First-principles data

DFT (PBEsol) predicts that ordered InTe0.5S0.5 in Pmn2_1, No. 31 has a longest In bond length in the first coordination shell of 2.871 Å.